Simulation summary

When anti-CdI2-type Ag2F is calculated with HSE06 hybrid DFT, the total spin moment is 0.00 μB/formula unit.
We ran r2SCAN meta-GGA on ScPt2In (space group Fm-3m) and found that its total magnetic moment is 0.00 μB/formula unit.
We ran r2SCAN+rVV10 on LiMgBeInTe4 (space group I-4) and found that its total spin moment is 0.00 μB per formula unit.
We ran r2SCAN meta-GGA on FeTa3N6 (space group Pna21) and found that its total magnetic moment is 0.00 μB/formula unit.
We ran r2SCAN+U on Cs2TiO3 (space group Cmce) and found that its net magnetic moment is 0.00 μB/formula unit.
We ran MS0 on Co3PtMn4 (space group Im-3m) (remark: another spin order may be lower) and found that its net moment is 17.21 μB per formula unit.
When CuInSi2P4 (space group I-42m) is calculated with HSE06+D3, the net magnetic moment is 0.00 μB per formula unit.
When TaVMn (space group Amm2) is calculated with r2SCAN meta-GGA, the total magnetic moment per formula unit is 0.00 μB.
When CoMn2SnO6 (space group R3) is calculated with AM05 (remark: another spin order may be lower), the magnetic moment is 9.0 μB/formula unit.
When Y3FeSe (space group P21/m) is calculated with r2SCAN meta-GGA, the total spin moment is 0.00 μB/formula unit.
When Mn2PI (space group P-6m2) is calculated with PW91 (remark: not the ground state), the total spin moment is 8.22 μB per formula unit.
We ran PBEsol+SOC on FeTe (space group P63/mmc) (remark: other calculations of this phase find no net moment) and found that its total magnetic moment is 2.33 μB/formula unit.
We ran r2SCAN meta-GGA on SrPd2Be2 (space group I4/mmm) and found that its magnetic moment is 0.00 μB per formula unit.
When NaCl-type KI is calculated with r2SCAN+rVV10, the net magnetic moment is 0.00 μB/formula unit.
We ran rMS-RPBEl on NbRuCo4 (space group F-43m) and found that its net moment is 6.88 μB/formula unit.
We ran r2SCAN meta-GGA on ZnHf4Se8 (space group F-43m) and found that its magnetic moment is 0.00 μB/formula unit.
When MoBiF6 (space group R-3) is calculated with GGA-PBEsol, the net moment is 3.00 μB/formula unit.
When Mg2Ti3B2O4 (space group R-3m) is calculated with r2SCAN meta-GGA, the magnetic moment per formula unit is 0.00 μB.
When Li2Ni2Ga2Ge (space group R3m) is calculated with r2SCAN meta-GGA, the net magnetic moment per formula unit is 0.00 μB.
We ran r2SCAN+rVV10 on Ni5As4 (space group P21/m) and found that its magnetic moment is 0.00 μB/formula unit.
We ran r2SCAN meta-GGA on GdBiO3 (space group R-3) and found that its total spin moment is 0.00 μB/formula unit.
We ran GGA-PBEsol on Sc4HfTiCo6 (space group I4/mmm) (remark: another spin order may be lower) and found that its net magnetic moment is 2.19 μB/formula unit.
We ran r2SCAN meta-GGA on MnNi2 (space group Immm) and found that its magnetic moment is 0.00 μB per formula unit.
We ran r2SCAN meta-GGA on Sr12Ti10GeSiO36 (space group P2/m) and found that its magnetic moment is 0.00 μB/formula unit.
When Sc2AsTe (space group R-3m) is calculated with r2SCAN meta-GGA, the net moment is 0.00 μB per formula unit.
We ran r2SCAN meta-GGA on Mn5As (space group C2/m) and found that its total magnetic moment is 0.00 μB/formula unit.
We ran r2SCAN+rVV10 on Li2ScMnSe4 (space group P2/m) and found that its net magnetic moment is 4.00 μB/formula unit.
When CeCo3B2 (space group P6/mmm) is calculated with r2SCAN meta-GGA, the magnetic moment is 0.02 μB per formula unit.
We ran r2SCAN+U on LiFe3Mo2O8 (space group C2/m) and found that its total spin moment per formula unit is 0.00 μB.
When CeNi2Si2 (space group I4/mmm) is calculated with GGA-PBE, the total spin moment per formula unit is 0.00 μB.
We ran r2SCAN meta-GGA on MoSi3 (space group P42/mnm) and found that its total magnetic moment is 0.00 μB per formula unit.
We ran LDA (VWN) on spinel HgCr2S4 and found that its net moment is 5.95 μB/formula unit.